Computed values

1. Sc3Ni2Si4 (space group C2/m): r²SCAN energy above hull 24 meV/atom, cohesive energy 5.29 eV/atom, states at Fermi level 0.39 per eV per atom, unenhanced Sommerfeld coefficient 8.19 mJ/(mol K²), density 4.35 g/cm³
2. Eu2CoS2O14Te2 (space group P-1): r²SCAN energy above hull 0.0 meV/atom, cohesive energy 4.71 eV/atom, states at Fermi level 0.52 per eV per atom, unenhanced Sommerfeld coefficient 25.6 mJ/(mol K²), density 5.14 g/cm³, formation energy with spin-orbit coupling -1.884 eV/atom
3. AuCa2Sr3 (space group Immm): r²SCAN energy above hull 69 meV/atom, cohesive energy 2.42 eV/atom, states at Fermi level 0.78 per eV per atom, unenhanced Sommerfeld coefficient 11.10 mJ/(mol K²), density 3.30 g/cm³, formation energy with spin-orbit coupling -0.259 eV/atom
4. Ir2Co (space group Pnma): r²SCAN energy above hull 53 meV/atom, cohesive energy 6.27 eV/atom, states at Fermi level 1.01 per eV per atom, unenhanced Sommerfeld coefficient 7.11 mJ/(mol K²), density 18.53 g/cm³, formation energy with spin-orbit coupling 0.042 eV/atom
5. CoEuNaH6 (space group F-43m): r²SCAN energy above hull 0.0 meV/atom, cohesive energy 2.93 eV/atom, states at Fermi level 0.17 per eV per atom, unenhanced Sommerfeld coefficient 3.60 mJ/(mol K²), density 4.46 g/cm³
6. Fe3KCl8 (space group C2/m): r²SCAN+U+rVV10 energy above hull 81 meV/atom, states at Fermi level 0.67 per eV per atom, unenhanced Sommerfeld coefficient 18.8 mJ/(mol K²), density 2.64 g/cm³
7. TaW3Mo4 (space group Immm): r²SCAN energy above hull 23 meV/atom, cohesive energy 6.86 eV/atom, states at Fermi level 0.43 per eV per atom, unenhanced Sommerfeld coefficient 8.08 mJ/(mol K²), density 14.48 g/cm³, formation energy with spin-orbit coupling -0.054 eV/atom
8. Zr2CrAg2S6 (space group P2/c): r²SCAN energy above hull 89 meV/atom, cohesive energy 4.64 eV/atom, states at Fermi level 0.36 per eV per atom, unenhanced Sommerfeld coefficient 9.5 mJ/(mol K²), density 4.80 g/cm³
9. Al2Rh4MgSc (space group P4/mmm): r²SCAN energy above hull 0.0 meV/atom, cohesive energy 5.37 eV/atom, states at Fermi level 0.21 per eV per atom, unenhanced Sommerfeld coefficient 3.92 mJ/(mol K²), density 7.77 g/cm³
10. CuNi4Fe (space group Pmmm): r²SCAN energy above hull 87 meV/atom, cohesive energy 4.53 eV/atom, states at Fermi level 1.16 per eV per atom, unenhanced Sommerfeld coefficient 16.38 mJ/(mol K²), density 9.01 g/cm³
11. PdRh9Nb2 (space group P4/mmm): r²SCAN energy above hull 31 meV/atom, cohesive energy 5.85 eV/atom, states at Fermi level 0.77 per eV per atom, unenhanced Sommerfeld coefficient 21.8 mJ/(mol K²), density 11.76 g/cm³
12. In3Cu2PdLa3 (space group P-62m): r²SCAN energy above hull 31 meV/atom, cohesive energy 4.01 eV/atom, states at Fermi level 0.59 per eV per atom, unenhanced Sommerfeld coefficient 12.51 mJ/(mol K²), density 7.69 g/cm³
13. RhSrGe (space group P2_13): r²SCAN energy above hull 49 meV/atom, cohesive energy 4.41 eV/atom, states at Fermi level 0.80 per eV per atom, unenhanced Sommerfeld coefficient 5.67 mJ/(mol K²), density 6.12 g/cm³
14. GaIr4MgSc2 (space group P4/mmm): r²SCAN energy above hull 4 meV/atom, cohesive energy 5.96 eV/atom, states at Fermi level 0.31 per eV per atom, unenhanced Sommerfeld coefficient 5.84 mJ/(mol K²), density 12.9 g/cm³, formation energy with spin-orbit coupling -0.802 eV/atom
15. InLa4Te3 (space group I4/mmm): r²SCAN+rVV10 energy above hull 0.0 meV/atom, cohesive energy 4.94 eV/atom, states at Fermi level 0.37 per eV per atom, unenhanced Sommerfeld coefficient 6.96 mJ/(mol K²), density 6.40 g/cm³, formation energy with spin-orbit coupling -1.555 eV/atom
16. Ni9ZnSb2 (space group P4/mmm): r²SCAN energy above hull 13 meV/atom, cohesive energy 4.15 eV/atom, states at Fermi level 0.50 per eV per atom, unenhanced Sommerfeld coefficient 14.0 mJ/(mol K²), density 9.62 g/cm³, formation energy with spin-orbit coupling -0.112 eV/atom
17. In6GaSn5 (space group Immm): r²SCAN energy above hull 94 meV/atom, cohesive energy 2.70 eV/atom, states at Fermi level 0.40 per eV per atom, unenhanced Sommerfeld coefficient 11.3 mJ/(mol K²), density 7.00 g/cm³, formation energy with spin-orbit coupling 0.095 eV/atom
18. AlNi3Mg2 (space group P6_3/mmc): r²SCAN energy above hull 0.0 meV/atom, cohesive energy 3.84 eV/atom, states at Fermi level 0.44 per eV per atom, unenhanced Sommerfeld coefficient 6.18 mJ/(mol K²), density 5.17 g/cm³
19. Ru2SrGeP (space group I4mm): r²SCAN energy above hull 0.0 meV/atom, cohesive energy 5.14 eV/atom, states at Fermi level 0.42 per eV per atom, unenhanced Sommerfeld coefficient 5.00 mJ/(mol K²), density 7.08 g/cm³
20. ordered Ta5Se0.5S1.5 (space group P4mm): r²SCAN+rVV10 energy above hull 30 meV/atom, cohesive energy 7.38 eV/atom, states at Fermi level 0.46 per eV per atom, unenhanced Sommerfeld coefficient 7.56 mJ/(mol K²), density 13.54 g/cm³, formation energy with spin-orbit coupling -0.573 eV/atom
21. In3Ir2Sc3 (space group P-62m): r²SCAN energy above hull 12 meV/atom, cohesive energy 4.95 eV/atom, states at Fermi level 0.59 per eV per atom, unenhanced Sommerfeld coefficient 11.20 mJ/(mol K²), density 9.09 g/cm³, formation energy with spin-orbit coupling -0.749 eV/atom
22. Mn4ZnMgS8 (space group C2/m): r²SCAN energy above hull 80 meV/atom, cohesive energy 3.79 eV/atom, states at Fermi level 0.07 per eV per atom, unenhanced Sommerfeld coefficient 2.4 mJ/(mol K²), density 3.62 g/cm³
23. SrCa2Ag2 (space group I4/mmm): r²SCAN energy above hull 83 meV/atom, cohesive energy 2.52 eV/atom, states at Fermi level 0.62 per eV per atom, unenhanced Sommerfeld coefficient 7.30 mJ/(mol K²), density 4.00 g/cm³
24. Ru3P2 (space group P-3m1): r²SCAN energy above hull 0.0 meV/atom, cohesive energy 5.69 eV/atom, states at Fermi level 0.44 per eV per atom, unenhanced Sommerfeld coefficient 5.20 mJ/(mol K²), density 8.81 g/cm³
25. Ti3Ni2Pd3 (space group Immm): r²SCAN energy above hull 61 meV/atom, cohesive energy 4.95 eV/atom, states at Fermi level 0.71 per eV per atom, unenhanced Sommerfeld coefficient 13.44 mJ/(mol K²), density 8.56 g/cm³
26. Nb6MoRu5 (space group Immm): r²SCAN energy above hull 47 meV/atom, cohesive energy 6.56 eV/atom, states at Fermi level 0.88 per eV per atom, unenhanced Sommerfeld coefficient 25.0 mJ/(mol K²), density 10.09 g/cm³
27. AuAg2F (space group P4/mmm): r²SCAN energy above hull 2 meV/atom, cohesive energy 3.15 eV/atom, states at Fermi level 0.14 per eV per atom, unenhanced Sommerfeld coefficient 1.36 mJ/(mol K²), density 11.74 g/cm³, formation energy with spin-orbit coupling -0.636 eV/atom
28. In2HgCl2 (space group P2_1/m): r²SCAN+rVV10 energy above hull 57 meV/atom, cohesive energy 2.49 eV/atom, states at Fermi level 0.14 per eV per atom, unenhanced Sommerfeld coefficient 1.60 mJ/(mol K²), density 5.94 g/cm³, formation energy with spin-orbit coupling -0.748 eV/atom
29. Pt6Sr2SiSb (space group C2/m): r²SCAN energy above hull 81 meV/atom, cohesive energy 5.28 eV/atom, states at Fermi level 0.36 per eV per atom, unenhanced Sommerfeld coefficient 8.6 mJ/(mol K²), density 11.49 g/cm³, formation energy with spin-orbit coupling -0.744 eV/atom
30. BaCoZn2Ge (space group P4/mmm): r²SCAN energy above hull 183 meV/atom, cohesive energy 2.92 eV/atom, states at Fermi level 0.41 per eV per atom, unenhanced Sommerfeld coefficient 4.85 mJ/(mol K²), density 6.43 g/cm³
31. AuPd6W (space group P4/mmm): r²SCAN energy above hull 0.0 meV/atom, cohesive energy 4.61 eV/atom, states at Fermi level 0.34 per eV per atom, unenhanced Sommerfeld coefficient 6.32 mJ/(mol K²), density 13.92 g/cm³, formation energy with spin-orbit coupling -0.108 eV/atom
32. Mn2Mo (space group P6_3/mmc): r²SCAN energy above hull 99 meV/atom, cohesive energy 3.93 eV/atom, states at Fermi level 0.75 per eV per atom, unenhanced Sommerfeld coefficient 5.28 mJ/(mol K²), density 8.42 g/cm³